Crystal  Symmetry  Functional  Result
cubic MgNi2Al  Fm-3m, cubic  EAM (force field)  conventional cell volume 247.4 Å³; number of formula units Z 4
Ba3Sr4Au2  C2/m  r2SCAN meta-GGA  conventional cell volume 936.5 Å³; number of formula units Z 2
orthorhombic Na2Ga2GeS6  Fdd2, orthorhombic  revPBE+D3  conventional cell volume (Z = 8) 1990 Å³
cubic Mn4FeRu3Ni4Ga4  P-43m, cubic  r2SCAN meta-GGA  conventional cell volume 199.8 Å³; number of atoms in the cell 16
cubic Tl3VSe4  I-43m, cubic  r2SCAN+rVV10  conventional cell volume 461.6 Å³; number of atoms in the cell 16
monoclinic Sn4S2SeTe  Pm, monoclinic  optB86b-vdW  conventional cell volume 218.2 Å³; number of formula units Z 1; volume per atom 27.27 Å³
tetragonal In2AlAs3  I-4m2, tetragonal  r2SCAN meta-GGA  conventional cell volume (Z = 2) 317.5 Å³; volume per atom 26.45 Å³
ζ-Nb2O5  -  DFT (PBE)  conventional cell volume (28 atoms) 349.2 Å³
cubic Mg6Sn2NH  Fm-3m, cubic  r2SCAN meta-GGA  conventional cell volume (40 atoms) 679.2 Å³
K2Te  Fm-3m  DFT (PBEsol)  conventional cell volume (12 atoms) 524.3 Å³; volume per atom 43.69 Å³
rhombohedral VSn2S3Se3  R3, rhombohedral  r2SCAN+D3(BJ)-ATM+SOC  conventional cell volume (hexagonal axes, 27 atoms) 629.1 Å³; volume per atom 23.30 Å³
Zr2Cr2WRe  C2/m  DFT (PBEsol)  conventional cell volume (12 atoms) 193.7 Å³
orthorhombic AgBiPdS3  P212121, orthorhombic  r2SCAN meta-GGA  conventional cell volume (Z = 4) 529.2 Å³; volume per atom 22.05 Å³
monoclinic RhSnTe  P21/c, monoclinic  SevenNet-l3i5 (machine-learned potential)  conventional cell volume (12 atoms) 278.2 Å³
CoAu4Zn5  P4/mmm  r2SCAN meta-GGA  conventional cell volume (Z = 1) 149.4 Å³
EuTa3Se6  P6322  r2SCAN meta-GGA  conventional cell volume (Z = 2) 483.6 Å³; volume per atom 24.18 Å³